{"formula": "Ca2Pt5Be4", "sg": "Fmmm", "xc": "DFT (r2SCAN)", "avg. Bader charge (Ca) [e]": 1.47, "avg. Bader charge (Pt) [e]": -1.83, "avg. Bader charge (Be) [e]": 1.55}
{"formula": "La3NiAl5", "sg": "P-62m", "xc": "DFT (r2SCAN)", "avg. Bader charge (La) [e]": 1.19, "avg. Bader charge (Ni) [e]": -1.35, "avg. Bader charge (Al) [e]": -0.45}
{"formula": "orthorhombic SrMnO2Cl", "sg": "Cmcm", "xc": "r²SCAN+U", "avg. Bader charge (Sr) [e]": 1.65, "avg. Bader charge (Mn) [e]": 1.72, "avg. Bader charge (O) [e]": -1.27, "avg. Bader charge (Cl) [e]": -0.83}
{"formula": "TaNiRuPd", "sg": "Pmmm", "xc": "DFT (r2SCAN)", "avg. Bader charge (Ta) [e]": 1.45, "avg. Bader charge (Ni) [e]": -0.19, "avg. Bader charge (Ru) [e]": -0.57, "avg. Bader charge (Pd) [e]": -0.68}
{"formula": "tetragonal Y3Pd2Au", "sg": "P4/mmm", "xc": "DFT (r2SCAN)", "avg. Bader charge (Y) [e]": 1.68, "avg. Bader charge (Pd) [e]": -1.68, "avg. Bader charge (Au) [e]": -1.69}
{"formula": "tetragonal La2Ni4SnGe3", "sg": "P-4m2", "xc": "DFT (r2SCAN)", "avg. Bader charge (La) [e]": 1.54, "avg. Bader charge (Ni) [e]": -0.45, "avg. Bader charge (Sn) [e]": 0.05, "avg. Bader charge (Ge) [e]": -0.44}
{"formula": "triclinic Li2Sr8B20O36(B2O5)(OH)2", "sg": "P-1", "xc": "DFT (r2SCAN)", "avg. Bader charge (Li) [e]": 0.90, "avg. Bader charge (Sr) [e]": 1.69, "avg. Bader charge (H) [e]": 0.56, "avg. Bader charge (B) [e]": 2.43, "avg. Bader charge (O) [e]": -1.62}
{"formula": "HfTi2", "sg": "P6/mmm", "xc": "DFT (r2SCAN)", "avg. Bader charge (Hf) [e]": 0.09, "avg. Bader charge (Ti) [e]": -0.05}
{"formula": "monoclinic Na2UGeSe4", "sg": "P2/m", "xc": "r²SCAN+rVV10", "avg. Bader charge (Na) [e]": 0.86, "avg. Bader charge (U) [e]": 1.95, "avg. Bader charge (Ge) [e]": 0.78, "avg. Bader charge (Se) [e]": -1.11}
{"formula": "Na2CaPbO4", "sg": "P2/m", "xc": "DFT (r2SCAN)", "avg. Bader charge (Na) [e]": 0.87, "avg. Bader charge (Ca) [e]": 1.55, "avg. Bader charge (Pb) [e]": 1.97, "avg. Bader charge (O) [e]": -1.31}
{"formula": "tetragonal Ba2SbO4", "sg": "I4/mmm", "xc": "DFT (r2SCAN)", "avg. Bader charge (Ba) [e]": 1.56, "avg. Bader charge (Sb) [e]": 2.38, "avg. Bader charge (O) [e]": -1.37}
{"formula": "tetragonal palladium(II) oxychloride", "sg": "I41/amd", "xc": "DFT (r2SCAN)", "avg. Bader charge (Pd) [e]": 0.84, "avg. Bader charge (O) [e]": -0.87, "avg. Bader charge (Cl) [e]": -0.40}
{"formula": "monoclinic Pd3Pt2Zn2", "sg": "C2/m", "xc": "DFT (r2SCAN)", "avg. Bader charge (Pd) [e]": -0.08, "avg. Bader charge (Pt) [e]": -0.51, "avg. Bader charge (Zn) [e]": 0.63}
{"formula": "rhombohedral CdInSbTe", "sg": "R3m", "xc": "r²SCAN+rVV10", "avg. Bader charge (Cd) [e]": 0.53, "avg. Bader charge (In) [e]": 0.60, "avg. Bader charge (Sb) [e]": -0.51, "avg. Bader charge (Te) [e]": -0.62}
{"formula": "orthorhombic CrCoIr2", "sg": "Amm2", "xc": "DFT (r2SCAN)", "avg. Bader charge (Cr) [e]": 1.01, "avg. Bader charge (Co) [e]": 0.25, "avg. Bader charge (Ir) [e]": -0.63}
{"formula": "La2Ge2Bi", "sg": "P4/mbm", "xc": "r²SCAN+rVV10", "avg. Bader charge (La) [e]": 1.40, "avg. Bader charge (Ge) [e]": -1.10, "avg. Bader charge (Bi) [e]": -0.62}
{"formula": "monoclinic Fe4Pd3Pt2", "sg": "C2/m", "xc": "DFT (r2SCAN)", "avg. Bader charge (Fe) [e]": 0.71, "avg. Bader charge (Pd) [e]": -0.38, "avg. Bader charge (Pt) [e]": -0.85}
{"formula": "orthorhombic YAu7Ga5", "sg": "Imm2", "xc": "DFT (r2SCAN)", "avg. Bader charge (Y) [e]": 1.86, "avg. Bader charge (Au) [e]": -0.65, "avg. Bader charge (Ga) [e]": 0.54}
{"formula": "orthorhombic Ag4Bi2O5", "sg": "Pnna", "xc": "DFT (r2SCAN)", "avg. Bader charge (Ag) [e]": 0.52, "avg. Bader charge (Bi) [e]": 1.80, "avg. Bader charge (O) [e]": -1.14}
{"formula": "zinc-blende ZnPo", "xc": "r²SCAN+rVV10", "avg. Bader charge (Zn) [e]": 0.47, "avg. Bader charge (Po) [e]": -0.47}
{"formula": "tetragonal LaCuIn6", "sg": "P4/mmm", "xc": "DFT (r2SCAN)", "avg. Bader charge (La) [e]": 1.44, "avg. Bader charge (Cu) [e]": -0.38, "avg. Bader charge (In) [e]": -0.18}
{"formula": "orthorhombic CsCuScS3", "sg": "Cmcm", "xc": "DFT (r2SCAN)", "avg. Bader charge (Cs) [e]": 0.82, "avg. Bader charge (Cu) [e]": 0.60, "avg. Bader charge (Sc) [e]": 1.87, "avg. Bader charge (S) [e]": -1.10}
{"formula": "hexagonal MnZrO3", "sg": "P63cm", "xc": "r²SCAN+U", "avg. Bader charge (Mn) [e]": 1.50, "avg. Bader charge (Zr) [e]": 2.66, "avg. Bader charge (O) [e]": -1.39}
{"formula": "tetragonal AgGa5Se8", "sg": "P-42m", "xc": "r²SCAN+rVV10", "avg. Bader charge (Ag) [e]": 0.30, "avg. Bader charge (Ga) [e]": 1.06, "avg. Bader charge (Se) [e]": -0.70}